Simulation summary

r2SCAN+rVV10 gives TaN (10-11) (P-6m2) on top of Bi2Te3 (0001) (remark: this method failed a lab check: work of separation) a separation work of 2.08 J m⁻².
r2SCAN gives AlBeNa3O8Si2 (P21212, No. 18) a maximum phonon frequency of 1121 1/cm, a maximum longitudinal phonon frequency at the Gamma point of 1121 1/cm, a mean vibrational frequency of 466 1/cm, a first-moment Debye temperature of 894 K, a maximum phonon gap of 132 1/cm and a zero-point energy of 86.6 meV/atom.
PBEsol predicts that Be2Se3Zn (Cc, No. 9) ((001) biaxial strain, ε∥ = +3.6%, ε⊥ = 0) has an εs of 9.4.
r2SCAN shifted to the HSE06 gap predicts that Al2BiInS6 (C2/c, No. 15) has a calculated optical absorption onset relative to Eg of 0.42 eV, a direct absorption onset at α = 10 μm⁻¹ of 3.21 eV, an optical absorption coefficient for vertical transitions at a wavelength of 589 nm of 0.00 per μm and an ideal solar conversion efficiency of a 0.5 micron thick PV cell without phonon-assisted absorption of 7.9 %.
r2SCAN predicts that Ga6NbV5 (P2/m, No. 10) has a shortest Ga–Ga bond length of 2.67 Å, a shortest V–V bond length of 2.70 Å and a NN Nb–V separation of 2.74 Å.
r2SCAN gives CaGe2Zn2 (P4/nmm, No. 129) a formation energy of -0.38 eV per atom.
r2SCAN+rVV10 gives SiTeS (P21/c) a BTE-calculated LTC along the a axis at room temperature using r2SCAN of 1.02 W/m-K, a mean free path above which phonons carry half of the heat at room temperature (Boltzmann transport, r²SCAN) of 22.7 nm, a four-phonon contribution to the total scattering rate of heat-carrying phonons at room temperature (BTE, r2SCAN) of 15.8 % and a lattice contribution to the thermal conductivity at room temperature, maximized over direction (Boltzmann equation, r2SCAN functional) of 3.21 W/m-K.
r2SCAN predicts that F6MgRb2Zn (P4/mmm, No. 123) has a cell length a of 5.772 Å and a cell parameter along the c axis of 4.080 Å.
r2SCAN+SOC gives AuCV3 (Pm-3m, No. 221) an orbital moment per V atom (M ∥ c) of -0.010 Bohr magnetons, an orbital moment per Au atom (M ∥ c) of 0.006 Bohr magnetons, a local orbital moment on V for spin quantisation along the a axis of -0.010 Bohr magnetons and a local orbital moment on Au for spin quantisation along the a axis of 0.007 Bohr magnetons.
r2SCAN predicts that Al2Cu4La3 (C2/m, No. 12) has a resistivity × MFP, worst axis of 20.4 ×10⁻¹⁶ Ω m².
HSE06 gives CaU2O7 (R-3m) a calculated minimum direct band gap of 3.62 eV, a calculated Eg^SOC of 3.10 eV and a calculated minimum direct band gap with spin-orbit coupling of 3.41 eV.
r2SCAN+rVV10 gives AsCrNa (P4/nmm, No. 129) a formation energy of -0.43 eV per atom.
r2SCAN+rVV10 gives PdNbI6 (C2/m) a hole effective mass at 17° from the a axis of 2.3 m_0, a b-axis hole mass mh,b of 3.4 m_0 and a hole eff. mass (17° from ab-plane normal) of 4.8 m_0.
r2SCAN gives ScZrNiCu (F-43m) an optical dielectric constant (real part, 633 nm) of 0.78 and an Im(ε) at 633 nm of 9.9.
PET-OMat-S (machine-learned potential) predicts that MnHfF6 (Fm-3m) has a lowest ω_opt(Γ) (< 0 if imaginary) of 17.48 1/cm.
r2SCAN+rVV10 gives TiAl3 (001) on top of ThS2 (100) (remark: this method failed a lab check: work of separation) a separation work of 1.70 J m⁻².